compound & symmetry & method & result \\
\hline
Ca$_3$Cu$_3$Ga$_8$ & Immm & r2SCAN+rVV10 & unit cell volume 491.4 Å³; number of formula units Z 2 \\
In$_3$Rh$_2$Zr$_3$ & P$\bar{6}$2m & DFT-r2SCAN & volume of the unit cell 160.2 Å³; number of atoms in the cell 8 \\
La$_2$O$_4$Pt & I4/mmm & DFT-r2SCAN & unit cell volume 209.7 Å³; number of formula units Z 2 \\
permingeatite (Cu$_3$SbSe$_4$) & - & revPBE & cell volume V (Z = 2) 384.8 Å³; volume per atom 24.05 Å³ \\
AgCo$_3$Cu$_3$ & Imm2 & DFT-PBEsol & unit-cell volume 164.3 Å³; number of formula units Z 2 \\
Br$_2$CaClRb & Cmcm & PET-MAD-S 1.6 (machine-learned potential) & volume of the conventional unit cell (Z = 4) 649.4 Å³ \\
CdZn4SSe4 & I-4m2 & PET-OMat-S (machine-learned potential) & volume of the unit cell 481.0 Å³; number of formula units Z 2 \\
Li$_5$Mn$_2$Ni$_3$O$_{10}$ & P$\bar{1}$ & r2SCAN+U & volume of the unit cell 171.4 Å³; number of atoms in the cell 20 \\
NaCl-type GaTe & - & DFT-PBEsol & unit cell volume 194.3 Å³; number of formula units Z 4 \\
AsIn$_8$P$_7$ & R3 & PBE+D3 & conventional cell volume (hexagonal axes) 1159 Å³; number of formula units Z 3 \\
GeSi$_7$ & R$\bar{3}$m & WC & unit cell volume (hexagonal axes) 995.0 Å³; number of formula units Z 6 \\
Nb3Co2Rh & Cm & MACE-MPA-0 (machine-learned potential) & unit cell volume (Z = 4) 357.5 Å³ \\
Al$_{12}$KLi$_2$Pt$_6$ & R$\bar{3}$m & DFT-r2SCAN & cell volume (hexagonal axes) 2240 Å³; number of atoms in the cell 126 \\
L10 FePt & - & MACE-MPA-0 (machine-learned potential) & cell volume 28.98 Å³; number of atoms in the cell 2 \\
Al$_4$Zr$_5$ & P6$_3$/mcm & DFT-r2SCAN & unit cell volume 357.5 Å³; number of formula units Z 2 \\
AsLaLiSb & P4/nmm & r2SCAN+rVV10 & unit-cell volume (Z = 2) 190.2 Å³ \\
CdLa$_3$NaO$_6$ & R$\bar{3}$c & r2SCANh & unit cell volume (hexagonal axes) 980.1 Å³; number of formula units Z 6 \\
PbSn2Se2Te & P3m1 & DFT-HSE06 & unit-cell volume 178.7 Å³; number of atoms in the cell 6 \\
HfO$_8$Ti$_2$V & Cmm2 & DFT-PBEsol & unit cell volume (24 atoms) 258.7 Å³ \\
NbRu$_2$Ti & Fm$\bar{3}$m & DFT-r2SCAN & unit cell volume 241.8 Å³; number of atoms in the cell 16 \\
B4 MgS & - & DFT-PBEsol & cell volume (4 atoms) 90.05 Å³ \\
Fe$_6$MoSi$_4$W & I4/mmm & DFT-PBEsol & cell volume V 263.8 Å³; number of formula units Z 2; volume per atom 10.99 Å³ \\
BeSiSb2 & Amm2 & DFT-PBEsol & unit cell volume (Z = 8) 776.6 Å³ \\
CuO$_4$W & P$\bar{1}$ & r2SCAN+U & volume of the conventional unit cell (36 atoms) 520.6 Å³ \\
Hg$_2$NaSn$_2$Sr & P$\bar{6}$m2 & DFT-r2SCAN & volume of the conventional unit cell (6 atoms) 162.7 Å³ \\
BiK$_4$O$_5$P & Amm2 & DFT-PBE & cell volume (22 atoms) 503.7 Å³ \\
NbN & Fm-3m & WC & unit cell volume (Z = 4) 83.90 Å³ \\
NZr & P6$_3$/mmc & rSCAN & unit-cell volume (8 atoms) 97.90 Å³ \\
TaTe$_4$Tl$_3$ & I$\bar{4}$3m & DFT-r2SCAN & conventional cell volume 593.9 Å³; number of formula units Z 2; volume per atom 37.12 Å³ \\
F$_6$K$_2$MgZn & Fm$\bar{3}$m & PET-MAD-S 1.6 (machine-learned potential) & unit cell volume 515.3 Å³; number of formula units Z 4 \\
Cl$_3$Np & P6$_3$/m & AM05+U & unit cell volume 204.0 Å³; number of atoms in the cell 8; volume per atom 25.50 Å³ \\
Cd$_3$Mg$_2$Se$_6$Zn & P1 & DFT-PBEsol & cell volume V (Z = 1) 317.2 Å³ \\